First-principles data

crystal, symmetry, method, result
La-Mg-Ga-Al compound LaMgGa2Al, "I-4m2, #119", GGA-PBEsol, unit cell volume 209.0 Å³; number of formula units Z 2; volume per atom 20.90 Å³
sodium copper selenide (Na3Cu4Se4), "P2/m, #10", r²SCAN+rVV10, unit cell volume 212.2 Å³; number of atoms in the cell 11
beta′-RuTa, -, TM, unit cell volume (2 atoms) 31.36 Å³
tetragonal titanium hydride, -, LAK, unit cell volume 43.71 Å³; number of formula units Z 2
Zn-Ni-Cu compound ZnNiCu, "Imma, #74", GGA-PBEsol, unit cell volume 146.4 Å³; number of atoms in the cell 12; volume per atom 12.20 Å³
ordered Hf2AlSi0.5Ge1.5, "Cm, #8", PET-OMAD-S (machine-learned potential), unit cell volume 343.2 Å³; number of atoms in the cell 20
zincblende Sn0.5Ge0.5, -, GFN1-xTB (tight binding), unit cell volume 226.2 Å³; number of atoms in the cell 8; volume per atom 28.28 Å³
La-Mg-In compound LaMg11In, "C2/m, #12", r²SCAN, unit cell volume (26 atoms) 623.0 Å³; volume per atom 23.96 Å³
magnesium lead tin sulfide (MgPb3Sn2S6), "P3m1, #156", r²SCAN+SOC, unit cell volume (12 atoms) 292.1 Å³; volume per atom 24.35 Å³
ZrTeHI, R3m, rVV10, unit cell volume (hexagonal axes) 282.2 Å³; number of formula units Z 3
BeF2, I4/mcm, r²SCAN+rVV10, unit cell volume (Z = 4) 130.4 Å³
Sr5Se4Te, I4/m, PET-OMat-S+D3(BJ) (machine-learned potential), unit cell volume (20 atoms) 627.0 Å³
anatase HfO2, I41/amd, GGA-PBEsol, unit cell volume 165.1 Å³; number of atoms in the cell 12; volume per atom 13.76 Å³
ruthenium cobalt nickel silicide (RuCo2NiSi8), "Cm, #8", PET-OMat-S (machine-learned potential), unit cell volume 326.5 Å³; number of formula units Z 2; volume per atom 13.60 Å³
C2I2Ir2La3, "Immm, #71", r²SCAN+rVV10, unit cell volume 443.5 Å³; number of atoms in the cell 18; volume per atom 24.64 Å³
titanium selenide (Ti3Se), "I-4, #82", SevenNet-l3i5 (machine-learned potential), unit cell volume (32 atoms) 525.2 Å³; volume per atom 16.41 Å³
CsNiCl3-type cesium cadmium bromide, -, GGA-PBEsol, unit cell volume 337.0 Å³; number of atoms in the cell 10; volume per atom 33.70 Å³
BiGe3Te5Tl, "R3m, #160", r²SCAN+rVV10, unit cell volume (hexagonal axes) 894.6 Å³; number of formula units Z 3
Au2Ag3, C2/m, GGA-PBEsol, unit cell volume 167.6 Å³; number of formula units Z 2
rubidium hexachlorozirconate (Rb2ZrCl6), "P-3m1, #164", PET-OMat-S (machine-learned potential), unit cell volume 280.5 Å³; number of formula units Z 1
Ca2NbN3, Cmc21, GGA-PBE, unit cell volume (24 atoms) 393.8 Å³
V-Cr-Mo compound V2CrMo, "P4/mmm, #123", GGA-PBEsol, unit cell volume (Z = 1) 52.07 Å³
S2Se4Sn3, "P-3m1, #164", HSE06+D3(BJ), unit cell volume 212.9 Å³; number of atoms in the cell 9
Fe-Pt-Ni compound Fe4PtNi, "Pmmm, #47", GGA-PBEsol, unit cell volume (6 atoms) 71.80 Å³; volume per atom 11.97 Å³